Experiment gives CsI (Pm-3m) at ambient pressure a linear thermal expansion coefficient of 50 10⁻⁶/K (298 to 323 K), a Grüneisen parameter of 2.01, a heat capacity of 51.9 J/(mol K) (298 K) and a standard entropy of 123.05 J/(mol K) (298.15 K). We ran LDA on CsCl-type cesium iodide (CsI) (at 2 GPa) and found that its linear CTE α_avg (300 K) is 23.40 ×10⁻⁶ K⁻¹, its Grüneisen parameter at 300 K is 1.792, its Cp at 300 K is 51.28 J/(mol K) and its entropy at 298.15 K is 108.68 J/(mol K).
We ran PBEsol on CsCl-type RuSi [Pm-3m] and found that its linear CTE α_avg (300 K) is 7.764 ×10⁻⁶ K⁻¹, its Grüneisen parameter at 300 K is 2.195, its Cp at 300 K is 44.70 J/(mol K) and its entropy at 298.15 K is 46.48 J/(mol K).
When MgSe (phase not stated) is measured, the standard entropy is 62.8 J/(mol K) (298 K). When MgSe (rock salt, Fm-3m) is measured, the heat capacity is 47.98 J/(mol K) (298 K). When magnesium selenide (MgSe) [Cmc2_1, orthorhombic] is calculated with PBEsol, the linear CTE α_avg (300 K) is 3.794 ×10⁻⁶ K⁻¹, the Grüneisen parameter at 300 K is 0.374, the Cp at 300 K is 46.06 J/(mol K) and the entropy at 298.15 K is 66.94 J/(mol K).
When antiperovskite Sr3NSb [Pm-3m] is calculated with PBEsol, the linear CTE α_avg (300 K) is 12.97 ×10⁻⁶ K⁻¹, the Grüneisen parameter at 300 K is 1.363, the Cp at 300 K is 119.55 J/(mol K) and the entropy at 298.15 K is 195.15 J/(mol K).